DFT results

| Formula | Symmetry | Functional | Calculated E_g^dir (with SOC) [eV] |
|---|---|---|---|
| BiAgCaS3 | P2_1/m, monoclinic | r2SCAN meta-GGA | 0.85 |
| Cs3I2F | Cmcm, orthorhombic | r2SCAN+rVV10 | 3.69 |
| C6H4BClFIO2 | P-1, triclinic | r2SCAN+rVV10 | 2.99 |
| pirquitasite (SnZnAg2S4) | I-4, tetragonal | r2SCAN meta-GGA | 0.95 |
| BaSeHI | C2/m, monoclinic | r2SCAN+rVV10 | 3.72 |